| Compound | System | Theory | Remark | Result |
|---|---|---|---|---|
| amorphous LaHfO (atomic ratio La:Hf:O = 18.2:18.2:63.6) | N incorporated on the O site, site-averaged, electron reservoir at the VBM and atomic reservoirs of N$_2$ and O$_2$ molecules | HSE06 | this method failed its lab check; a learned potential made the glass | formation energy in charge state +1 3.16 eV; formation energy in charge state 0 5.36 eV; formation energy in charge state -1 7.56 eV |
| amorphous TeO (atomic ratio Te:O = 33.3:66.7) | As incorporated on the Te site, mean over sites, Fermi level at the valence band's top, against black As and trigonal Te | r²SCAN | the same calculation in HSE06 failed its lab check; a learned potential made the glass | formation energy in charge state +1 -1.40 eV; formation energy in charge state 0 0.46 eV; formation energy in charge state -1 0.85 eV |
| amorphous ZrSiO (atomic ratio Zr:Si:O = 16.7:16.7:66.7) | H incorporated on the O site, site-averaged, electron reservoir at the VBM and atomic reservoirs of H$_2$ and O$_2$ molecules | HSE06 | this method failed its lab check; a learned potential made the glass; the carrier often lies away from the defect | formation energy in charge state 0 5.67 eV; formation energy in charge state -1 10.21 eV |
| amorphous Si2N2O | N on O's site, mean over sites, Fermi level at the valence band's top, against N2 molecules and O2 molecules | HSE06 | this method failed its lab check in oxides; a learned potential made the glass | formation energy in charge state +1 4.38 eV; formation energy in charge state 0 4.99 eV; formation energy in charge state -1 6.42 eV |
| amorphous InGaZnO (atomic ratio In:Ga:Zn:O = 14.3:14.3:14.3:57.1) | O monovacancy, site-averaged, E$_F$ − E$_{VBM}$ = 0, O$_2$ molecules as the reservoir | r²SCAN | the same calculation in HSE06 failed its lab check; a learned potential made the glass; only 4 of 12 sites gave a value | formation energy in charge state +1 1.91 eV |
| hexagonal La$_2$O$_3$ | neutral O monovacancy (on the site with bonds of La 2.73, La 2.73, La 2.73, La 2.73, La 2.73, La 2.73 Å), net charge 0 | HSE06 | this method missed its lab check | formation energy referenced to half an isolated O$_2$ molecule 6.22 eV |
| fluorite-type ThO$_2$ | oxygen Frenkel pair | RPA+ on r²SCAN's orbitals | not checked against measurements | E$_{form}$ for widely separated, fully ionized defects 5.03 eV |
| amorphous AlN | interstitial Na, mean over sites, Fermi level at the valence band's top, against bcc Na | r²SCAN | the same calculation in HSE06 failed its lab check in oxides; a learned potential made the glass | formation energy in charge state +1 -0.31 eV; formation energy in charge state 0 2.10 eV |
| amorphous YO (atomic ratio Y:O = 40:60) | F interstitial, site-averaged, E$_F$ − E$_{VBM}$ = 0, F$_2$ molecules as the reservoir | HSE06 | this method failed its lab check; a learned potential made the glass | formation energy in charge state -1 -1.03 eV |
| amorphous Si$_3$N$_4$ | Cl incorporated on the N site, site-averaged, electron reservoir at the VBM and atomic reservoirs of Cl$_2$ and N$_2$ molecules | HSE06 | this method failed its lab check in oxides; a learned potential made the glass; a lower structure may be missing | formation energy in charge state +2 0.31 eV; formation energy in charge state +1 2.40 eV; formation energy in charge state 0 3.41 eV |
| amorphous HfO (atomic ratio Hf:O = 33.3:66.7) | N interstitial, site-averaged, E$_F$ − E$_{VBM}$ = 0, N$_2$ molecules as the reservoir | HSE06 | this method failed its lab check; a learned potential made the glass | formation energy in charge state +1 1.15 eV; formation energy in charge state 0 3.67 eV; formation energy in charge state -1 6.14 eV; formation energy in charge state -2 9.62 eV; formation energy in charge state -3 12.22 eV |
| amorphous ScO (atomic ratio Sc:O = 40:60) | Ti incorporated on the Sc site, average over sites, Fermi level at the VBM, μ_Ti from ω-Ti and μ_Sc from hcp Sc | r²SCAN | the same calculation in HSE06 failed its lab check; a learned potential made the glass | formation energy in charge state +1 -1.39 eV; formation energy in charge state 0 1.77 eV; formation energy in charge state -1 5.78 eV |